DFT results

According to r2SCAN meta-GGA, CuNbMoO6 [P21] has a net moment per formula unit of 0.00 μB.
According to r2SCAN+D4, HgAsO3 [P-31m, trigonal] has a total spin moment per formula unit of 0.00 μB.
At the r2SCAN meta-GGA level, TlPSe2S [Immm] shows a net moment per formula unit of 0.00 μB.
At the r2SCAN meta-GGA level, Cr3CoNa3Se8 [R-3m, rhombohedral] shows a total magnetic moment of 8.31 μB per formula unit.
According to r2SCAN meta-GGA, KLiMnTe2 [I-4m2] has a net magnetic moment of 0.00 μB/formula unit.
According to r2SCAN meta-GGA, NaScSe2 [P3m1] has a total spin moment of 0.00 μB/formula unit.
According to GGA-PBE, TaVGe2 [R-3m] (remark: not the ground state) has a total magnetic moment per formula unit of 0.95 μB.
According to r2SCAN meta-GGA, SnInCo [Fddd, orthorhombic] has a total magnetic moment of 0.00 μB per formula unit.